Calculated properties

Rb3CaV2F9 (P-3m1) by r2SCAN+U -> ab-plane hole mass 26 m_0
monoclinic Mg5Zn2Ga5 (C2/m, No. 12) by r2SCAN meta-GGA -> main component Vzz of the EFG tensor at Zn 4.98 ×10²¹ V/m², EFG asymmetry parameter η at the Zn site 0.23, absolute value of the nuclear quadrupole coupling constant of zinc 14.7 MHz, highest NQR transition frequency for Zn 4.36 MHz
tetragonal Mo2Co (I4/mcm, No. 140), under uniaxial strain of -0.75% in the [110] direction by SevenNet-0 (machine-learned potential) -> energy difference ΔE with respect to the unstrained lattice 0.221 meV per atom, axial stress under uniaxial loading (tensile positive) -0.674 GPa
cubic MgZrCuZn (F-43m, No. 216) by SCAN -> density of states N(E) averaged over approximately EF ± 0.2 eV 0.385 states/eV per atom, mean Fermi speed 6.409 10⁵ m/s
CuAl2-type FeGe2 by r2SCAN meta-GGA -> magnetization M 0.00 μB per atom
rhombohedral Zn2Mg2SeTe3 (R3m, No. 160), under uniaxial strain of -2% in the [11-20] direction by r2SCAN meta-GGA -> lowest zone-centre optic mode frequency (negative when imaginary) 30.95 cm-1
TiCu5Sn2 (P4/mmm) by r2SCAN meta-GGA -> 400–700 nm absorption cross section per volume of a sphere in water in the small-particle limit 13 μm²/μm³, 700–1350 nm absorption cross section per volume of a sphere in water in the small-particle limit 4.5 μm²/μm³
Sc5Ga2Bi (I4/mcm) by r2SCAN meta-GGA -> number of interstitial electrons per formula unit 0.22
tetragonal Ga2AsP (112) [zincblende (110)]/tetragonal ZnSnP2 (110) heterojunction, fit 3 by r2SCAN+rVV10 with HSE06 band edges (remark: not checked against measurements) -> valence-band offset (Ga2AsP minus ZnSnP2) 0.17 eV, conduction-band offset (Ga2AsP minus ZnSnP2) 0.22 eV
orthorhombic MgNiB4 (Cmmm, No. 65) by r2SCAN meta-GGA -> DOS(EF) 0.30 per eV per atom
monoclinic Ti3Co2Ni (C2/c, No. 15) by vdW-DF -> computed electronic band gap 0.00 eV
triclinic C18H10CuN4O4 (P-1, No. 2), (01-2)-oriented surface, top layer H (out of OH2), then H, C, OH (out of OH2) and NH by r2SCAN+rVV10 -> computed Eg(surface) 1.19 eV